Calculated properties

compound, space group, case, method, result
CoNiAgIr, Pmm2, -0.5% uniaxial strain along [010], r2SCAN, longest Ni bond length in the first coordination shell 3.049 Å; average Poisson strain 0.160 %
La2NiZn, Amm2, (001) plane strained biaxially by +1.5%, r2SCAN, longest Ni bond length in the first coordination shell 3.217 Å; strain component in the direction normal to (001) -1.960 %